DFT results

We ran r²SCAN on the 189Os Mössbauer spectrum of KPb2OsO6 (P21/c) and found that its Os Mössbauer isomer shift with respect to the ¹⁸⁹Ir source is -1.55 mm/s.
When Os-189 Mossbauer data on Mg2OsH4 (Cmcm) is calculated with r²SCAN, the Os Mössbauer isomer shift with respect to the ¹⁸⁹Ir source is 0.54 mm/s.